Calculated properties

Within hybrid DFT (HSE06), Rb3(CN)2Br (space group P-3m1) is found to have a calculated bandgap of 6.49 eV.